{"formula": "Ti6C5O", "sg": "C2/m", "xc": "r2SCAN", "interband ε2 (3 eV)": 15, "interband ε2 (5 eV)": 11}
{"formula": "Ta4BAs", "sg": "P4/mcc", "xc": "r2SCAN", "interband ε2 (0.5 eV)": 75, "interband ε2 (0.75 eV)": 54, "interband ε2 (1 eV)": 44, "interband ε2 (1.25 eV)": 32, "interband ε2 (1.5 eV)": 29, "interband ε2 (2 eV)": 24}
{"formula": "ErMn2Si2", "sg": "I4/mmm", "xc": "r2SCAN", "interband ε2 (0.5 eV)": 31, "interband ε2 (0.75 eV)": 31, "interband ε2 (1 eV)": 28, "interband ε2 (1.25 eV)": 23, "interband ε2 (1.5 eV)": 23, "interband ε2 (2 eV)": 17}
{"formula": "MoPdP2", "sg": "P63/mmc", "xc": "r2SCAN", "interband ε2 (0.5 eV)": 26, "interband ε2 (0.75 eV)": 26, "interband ε2 (1 eV)": 28, "interband ε2 (1.25 eV)": 22, "interband ε2 (1.5 eV)": 18, "interband ε2 (2 eV)": 23}
{"formula": "SnNb4Se8", "sg": "C2/m", "xc": "r2SCAN+rVV10", "interband ε2 (0.5 eV)": 8.0, "interband ε2 (0.75 eV)": 6.4, "interband ε2 (1 eV)": 3.4, "interband ε2 (1.25 eV)": 4.4, "interband ε2 (1.5 eV)": 5.5, "interband ε2 (2 eV)": 7.1}
{"formula": "Y4PtAu3", "sg": "Pmm2", "xc": "r2SCAN", "interband ε2 (3 eV)": 6.3, "interband ε2 (5 eV)": 6.8}
{"formula": "Ba2ThIrO6", "sg": "Fm-3m", "xc": "r2SCAN", "interband ε2 (0.5 eV)": 0.17, "interband ε2 (0.75 eV)": 0.03, "interband ε2 (1 eV)": 0.00, "interband ε2 (1.25 eV)": 0.00, "interband ε2 (1.5 eV)": 0.00, "interband ε2 (2 eV)": 0.01}
{"formula": "Bi2SbSe4", "sg": "C2/m", "xc": "r2SCAN+rVV10", "interband ε2 (0.5 eV)": 7.7, "interband ε2 (0.75 eV)": 7.9, "interband ε2 (1 eV)": 12, "interband ε2 (1.25 eV)": 16, "interband ε2 (1.5 eV)": 14, "interband ε2 (2 eV)": 16}
{"formula": "MnAgZn", "sg": "P4/nmm", "xc": "r2SCAN", "interband ε2 (3 eV)": 10, "interband ε2 (5 eV)": 6.9}
{"formula": "Ag4ZnGa", "sg": "Pmm2", "xc": "r2SCAN", "interband ε2 (0.5 eV)": 78, "interband ε2 (0.75 eV)": 46, "interband ε2 (1 eV)": 26, "interband ε2 (1.25 eV)": 22, "interband ε2 (1.5 eV)": 21, "interband ε2 (2 eV)": 14}
{"formula": "Ca7Sb3N2", "sg": "Cmmm", "xc": "r2SCAN", "interband ε2 (3 eV)": 7.8, "interband ε2 (5 eV)": 9.3}
{"formula": "PdCu5Zn2", "sg": "Pbam", "xc": "r2SCAN", "interband ε2 (0.5 eV)": 157, "interband ε2 (0.75 eV)": 52, "interband ε2 (1 eV)": 27, "interband ε2 (1.25 eV)": 17, "interband ε2 (1.5 eV)": 13, "interband ε2 (2 eV)": 9.9}